Simulation summary

Q: What does PBEsol give for HfFePd6 [P4/mmm]?
A: The cell volume V is 118.0 Å³ and the number of atoms in the cell is 8.

Q: What does SevenNet-l3i5 (machine-learned potential) give for AlMo4W [No. 2]?
A: The cell volume V (6 atoms) is 94.83 Å³.

Q: What does r2SCAN give for AlF3 [No. 204]?
A: The cell volume V is 353.0 Å³, the number of formula units Z is 8 and the volume per atom is 11.03 Å³.

Task: estimate the r2SCAN result for HfNaCsO3 [No. 63].
Answer: cell volume V 416.6 Å³ and number of atoms in the cell 24